Simulation summary

Calculations on tetragonal Ga4Re3MnSi4 (I4mm) with DFT (LDA) (remark: doubtful: it includes the strain energy of another functional's geometry) yield an energy of mixing from ReGaSi and MnGaSi in the P4/nmm structure of 18.54 meV/atom.